DFT results

[r2SCAN] N3Na2O6Zr6 (P-31m): conventional cell volume = 220.7 Å³, number of atoms in the cell = 17
[r2SCAN] Ca2Ga12Pt7 (P-6): volume of the conventional unit cell = 358.7 Å³, number of atoms in the cell = 21, volume per atom = 17.08 Å³